* Hf2Ti2C3 (C2/m), neutral V(Ti), Ti-rich growth conditions: r²SCAN E_f 5.69 eV
* Sr9Sn3O2 (P-3m1), neutral V(Sr), Sr-rich growth conditions: r²SCAN E_f 0.62 eV
* Ta2NbWC2 (P3m1), neutral W interstitial, 24-atom cell, from the pure elements: rMS-RPBEl (remark: doubtful: it includes the strain energy of another functional's geometry) E_f 8.52 eV
* chalcopyrite copper gallium diselenide (I-42d), neutral V(Se), Se-rich growth conditions: r²SCAN E_f 2.89 eV
* KGaH2 (Cmcm), neutral H vacancy, H-rich: r²SCAN E_f 1.01 eV
* KNaTeBr6 (P312), neutral Li(i), 27 atoms per supercell, pure elements as reference: PET-OMat-S (machine-learned potential) E_f -1.84 eV
* barium bismuthate (R3), neutral V(O) (site 2 of 2), 30 atoms per supercell, pure elements as reference: PBEsol+D3(BJ) (remark: doubtful: it includes the strain energy of another functional's geometry) E_f 1.50 eV
* Ba2NiCu (R3m), neutral Cu(Ni), 28 atoms per supercell, pure elements as reference: HSE (remark: doubtful: it includes the strain energy of another functional's geometry) E_f -0.13 eV
* ordered PbS0.375Se0.125Te0.5 (R-3m), neutral V(Te) (site 1 of 2), 32 atoms per supercell, pure elements as reference: GGA-PBEsol E_f 1.93 eV
* AgCuF3 (P-1), neutral V(F), 2i site at (0.19, 0.27, 0.96), F-rich conditions: r²SCAN E_f 3.58 eV
* NaMgAs (P4/nmm), neutral V(As), As-rich growth conditions: r²SCAN E_f 3.96 eV
* ordered In0.875Ga0.125Se0.875S0.125 (Pm), neutral V(In) (site 6 of 7), 32 atoms per supercell, pure elements as reference: HSE06+D3(BJ) (remark: doubtful: it includes the strain energy of another functional's geometry) E_f 3.02 eV
* Ta3S2 (I4/mmm), neutral C(i), 25 atoms per supercell, pure elements as reference: LDA (remark: doubtful: it includes the strain energy of another functional's geometry) E_f 1.61 eV
* VAu (P4/nmm), neutral Vac(V), V-rich limit, 32-atom supercell: r2SCAN+rVV10 E_f 1.47 eV
* ordered Ga0.5Al0.5P0.25As0.75 (Amm2), neutral V(As) (site 1 of 2), 32 atoms per supercell, pure elements as reference: r2SCAN+D4 E_f 3.92 eV
* VNi3Al2 (P4/mmm), neutral V vacancy, V-rich: r²SCAN (remark: ends as Ni on V's site beside a vacancy of Ni) E_f 1.87 eV
* TbAgAs2 (Pnma), neutral V(Ag), Ag-rich growth conditions: r²SCAN E_f 0.54 eV